Calculated properties

Q: What does r2SCAN+rVV10 give for AlTe in P6₃/mmc, no. 194 (evaluated at temperature T = 600 K)?
A: The κ_lat (a axis) is 11 W/m·K, the lattice thermal conductivity along [010] is 11 W/m·K and the c-axis phonon thermal conductivity k_ph is 0.83 W/m·K.

Task: estimate the r2SCAN meta-GGA result for TaMoN in P4/nmm, no. 129 (evaluated at temperature T = 600 K) (remark: metallic, and in good metals electrons carry most of the heat; by PBEsol + spin-orbit coupling, their part is 63 W/(m K) at 300 K; the lattice part leaves out scattering by electrons, so may be too high).
Answer: lattice thermal conductivity (k_L) 19 W/m·K, lattice thermal conductivity κ_pure of isotopically pure material 22 W/m·K, polycrystalline lattice thermal conductivity (100 nm grain size) 13 W/m·K, lattice thermal diffusivity (D_lat) 6.1 mm²/s, C_V per unit volume 3.17 MJ/(m³ K) and anharmonic phonon linewidth as a percentage of phonon frequency (weighted by heat capacity) 0.66

Task: estimate the r2SCAN+U result for CoGeRuO₆ in P3̄1c, no. 163 (evaluated at temperature T = 600 K) (remark: metallic, and in good metals electrons carry most of the heat; the lattice part leaves out scattering by electrons, so may be too high).
Answer: lattice thermal conductivity (k_L) 4.1 W/m·K, lattice thermal conductivity κ_pure of isotopically pure material 4.1 W/m·K, polycrystalline lattice thermal conductivity (100 nm grain size) 3.2 W/m·K, lattice thermal diffusivity (D_lat) 1.1 mm²/s, C_V per unit volume 3.73 MJ/(m³ K) and anharmonic phonon linewidth as a percentage of phonon frequency (weighted by heat capacity) 4.0

Q: What does r2SCAN meta-GGA give for HgGa₄P₄Se in R3m, no. 160 (evaluated at temperature T = 600 K)?
A: The κ_lat (a axis) is 2.8 W/m·K, the lattice thermal conductivity along [010] is 2.8 W/m·K and the c-axis phonon thermal conductivity k_ph is 0.75 W/m·K.

Task: estimate the r2SCAN meta-GGA result for CrB-type MnB (evaluated at temperature T = 600 K) (remark: metallic, and in good metals electrons carry most of the heat; by PBEsol, their part is 39 W/(m K) at 300 K; the lattice part leaves out scattering by electrons, so may be too high).
Answer: lattice thermal conductivity (k_L) 32 W/m·K, lattice thermal conductivity κ_pure of isotopically pure material 33 W/m·K, polycrystalline lattice thermal conductivity (100 nm grain size) 21 W/m·K, lattice thermal diffusivity (D_lat) 7.2 mm²/s, C_V per unit volume 4.49 MJ/(m³ K) and anharmonic phonon linewidth as a percentage of phonon frequency (weighted by heat capacity) 1.3

Q: What does r2SCAN meta-GGA give for RhSbO4 in P21/c (at 300 K)?
A: The κ_lat (a axis) is 21 W/m·K, the lattice thermal conductivity along [010] is 18 W/m·K and the c-axis phonon thermal conductivity k_ph is 24 W/m·K.

Task: estimate the r2SCAN meta-GGA result for NaYO2 in C2/c (at 600 K).
Answer: κ_lat (a axis) 2.7 W/m·K, lattice thermal conductivity along [010] 2.7 W/m·K and c-axis phonon thermal conductivity k_ph 3.1 W/m·K

Q: What does r2SCAN+U give for Mn3OF5 in C2/m (at 300 K)?
A: The κ_lat (a axis) is 5.3 W/m·K, the lattice thermal conductivity along [010] is 4.5 W/m·K and the c-axis phonon thermal conductivity k_ph is 4.4 W/m·K.

Q: What does r2SCAN meta-GGA give for Sr₆AlIr₂O₁₂ in C2/m, no. 12 (evaluated at temperature T = 300 K)?
A: The κ_lat (a axis) is 3.1 W/m·K, the lattice thermal conductivity along [010] is 4.2 W/m·K and the c-axis phonon thermal conductivity k_ph is 3.2 W/m·K.

Q: What does r2SCAN+rVV10 give for SbSeI in Pnma, no. 62 (evaluated at temperature T = 600 K)?
A: The lattice thermal conductivity along [010] is 1.4 W/m·K.

Task: estimate the r2SCAN+U result for Ba₂FeRuO₆ in Fm3̄m, no. 225 (evaluated at temperature T = 300 K).
Answer: lattice thermal conductivity (k_L) 5.8 W/m·K, lattice thermal conductivity κ_pure of isotopically pure material 5.8 W/m·K, polycrystalline lattice thermal conductivity (100 nm grain size) 4.3 W/m·K, lattice thermal diffusivity (D_lat) 2.2 mm²/s, C_V per unit volume 2.65 MJ/(m³ K) and anharmonic phonon linewidth as a percentage of phonon frequency (weighted by heat capacity) 2.7

Task: estimate the r2SCAN+U result for Ba2SrFe2O6 in I4/mmm (at 300 K).
Answer: lattice thermal conductivity (k_L) 5.5 W/m·K, lattice thermal conductivity κ_pure of isotopically pure material 5.5 W/m·K, polycrystalline lattice thermal conductivity (100 nm grain size) 3.7 W/m·K, lattice thermal diffusivity (D_lat) 2.3 mm²/s, C_V per unit volume 2.36 MJ/(m³ K) and anharmonic phonon linewidth as a percentage of phonon frequency (weighted by heat capacity) 2.6

Q: What does r2SCAN+U give for MnAl₂TeO₈ in Cmmm, no. 65 (evaluated at temperature T = 300 K)?
A: The lattice thermal conductivity (k_L) is 37 W/m·K, the lattice thermal conductivity κ_pure of isotopically pure material is 37 W/m·K, the polycrystalline lattice thermal conductivity (100 nm grain size) is 19 W/m·K, the lattice thermal diffusivity (D_lat) is 13 mm²/s, the C_V per unit volume is 2.88 MJ/(m³ K) and the anharmonic phonon linewidth as a percentage of phonon frequency (weighted by heat capacity) is 0.71.

Task: estimate the r2SCAN+rVV10 result for BaGaAlS₄ in P4/nbm, no. 125 (evaluated at temperature T = 300 K).
Answer: lattice thermal conductivity (k_L) 4.5 W/m·K, lattice thermal conductivity κ_pure of isotopically pure material 4.5 W/m·K, polycrystalline lattice thermal conductivity (100 nm grain size) 3.0 W/m·K, lattice thermal diffusivity (D_lat) 3.1 mm²/s, C_V per unit volume 1.44 MJ/(m³ K) and anharmonic phonon linewidth as a percentage of phonon frequency (weighted by heat capacity) 1.7

Task: estimate the r2SCAN+U+rVV10 result for MoO(PO₄) in P4/n, no. 85 (evaluated at temperature T = 600 K).
Answer: lattice thermal conductivity (k_L) 5.3 W/m·K, lattice thermal conductivity κ_pure of isotopically pure material 5.3 W/m·K, polycrystalline lattice thermal conductivity (100 nm grain size) 4.0 W/m·K, lattice thermal diffusivity (D_lat) 1.7 mm²/s, C_V per unit volume 3.14 MJ/(m³ K) and anharmonic phonon linewidth as a percentage of phonon frequency (weighted by heat capacity) 2.3

Q: What does r2SCAN meta-GGA give for La3NiAlS7 in P63 (at 600 K)?
A: The κ_lat (a axis) is 0.90 W/m·K, the lattice thermal conductivity along [010] is 0.90 W/m·K and the c-axis phonon thermal conductivity k_ph is 1.3 W/m·K.

Q: What does r2SCAN+U give for Mg₃₀MnFeO₃₂ in Pmmm, no. 47 (evaluated at temperature T = 600 K)?
A: The κ_lat (a axis) is 14 W/m·K, the lattice thermal conductivity along [010] is 14 W/m·K and the c-axis phonon thermal conductivity k_ph is 13 W/m·K.

Q: What does r2SCAN+rVV10 give for 6H-CdI2 in P-3m1 (at 300 K)?
A: The lattice thermal conductivity (k_L) is 0.97 W/m·K, the lattice thermal conductivity κ_pure of isotopically pure material is 0.97 W/m·K, the polycrystalline lattice thermal conductivity (100 nm grain size) is 0.81 W/m·K, the lattice thermal diffusivity (D_lat) is 0.85 mm²/s, the C_V per unit volume is 1.14 MJ/(m³ K) and the anharmonic phonon linewidth as a percentage of phonon frequency (weighted by heat capacity) is 6.4.

Task: estimate the r2SCAN meta-GGA result for α-LiAlO2 in R-3m (at 600 K).
Answer: κ_lat (a axis) 13 W/m·K, lattice thermal conductivity along [010] 13 W/m·K and c-axis phonon thermal conductivity k_ph 5.2 W/m·K

Q: What does r2SCAN+rVV10 give for Sr₃InP₃ in Pnma, no. 62 (evaluated at temperature T = 300 K)?
A: The κ_lat (a axis) is 1.4 W/m·K, the lattice thermal conductivity along [010] is 3.3 W/m·K and the c-axis phonon thermal conductivity k_ph is 1.7 W/m·K.

Task: estimate the r2SCAN meta-GGA result for Zn₂GeF₈ in C2/m, no. 12 (evaluated at temperature T = 300 K).
Answer: κ_lat (a axis) 2.8 W/m·K, lattice thermal conductivity along [010] 4.0 W/m·K and c-axis phonon thermal conductivity k_ph 2.9 W/m·K

Task: estimate the r2SCAN+rVV10 result for MgPSeS₂ in C2/m, no. 12 (evaluated at temperature T = 600 K).
Answer: κ_lat (a axis) 4.0 W/m·K, lattice thermal conductivity along [010] 3.8 W/m·K and c-axis phonon thermal conductivity k_ph 1.1 W/m·K

Q: What does r2SCAN+rVV10 give for ScH₂Br in R3̄m, no. 166 (evaluated at temperature T = 300 K)?
A: The lattice thermal conductivity (k_L) is 6.9 W/m·K, the lattice thermal conductivity κ_pure of isotopically pure material is 7.0 W/m·K, the polycrystalline lattice thermal conductivity (100 nm grain size) is 5.0 W/m·K, the lattice thermal diffusivity (D_lat) is 3.8 mm²/s, the C_V per unit volume is 1.83 MJ/(m³ K) and the anharmonic phonon linewidth as a percentage of phonon frequency (weighted by heat capacity) is 2.9.

Task: estimate the r2SCAN+rVV10 result for hexagonal ZnIn₂S₄ in P3̄m1, no. 164 (evaluated at temperature T = 300 K).
Answer: κ_lat (a axis) 5.6 W/m·K, lattice thermal conductivity along [010] 5.6 W/m·K and c-axis phonon thermal conductivity k_ph 0.81 W/m·K